Simulation summary

| formula | symmetry | theory | effective magnetic moment of the free f ion at 300 K [μB] |
|---|---|---|---|
| MgRh2Sm2 | Immm | the free ion's multiplets | 1.6 |